{"formula": "tetragonal Be1 Cu2 Ge1 Se4", "sg": "I-4, No. 82", "xc": "r²SCAN", "conventional cell volume (16 atoms) [Å³]": 324.1}
{"formula": "hexagonal Ba2 Ge2 Pt1 Zn1", "sg": "P-6m2, No. 187", "xc": "r²SCAN", "conventional cell volume (Z = 1) [Å³]": 162.2}
{"formula": "trigonal Ba2 H2 Se1", "sg": "P-3m1, No. 164", "xc": "r²SCAN", "conventional cell volume (Z = 1) [Å³]": 137.1}
{"formula": "cubic Cr2 Rh1", "sg": "Fd-3m, No. 227", "xc": "PET-OMat-S (machine-learned potential)", "conventional cell volume [Å³]": 297.7, "number of formula units Z": 8}